DFT results

r2SCAN+rVV10 predicts that the (20-1) surface of Mn2NbSe6 in C2/m (ending in 2 Se over Se) has a cleavage energy Ecl of 23.5 meV Å⁻² and an azimuthally averaged tensile surface stress of 0.2 N/m.

r2SCAN+U+rVV10 gives a (100)-oriented surface of vanadium tetrafluoride (VF₄) in P2₁/c, No. 14 (F termination above F and V) a cleavage energy Ecl of 17.4 meV Å⁻² and an azimuthally averaged tensile surface stress of 0.0 N/m.